{"formula": "orthorhombic MgTlBi", "sg": "Pnma", "xc": "r2SCAN+rVV10", "energy above the hull (EAH) [meV atom⁻¹]": 0.0, "energy of cohesion [eV per atom]": 2.44, "density [g/cm³]": 8.19, "spin-orbit-corrected formation energy per atom [eV per atom]": -0.160}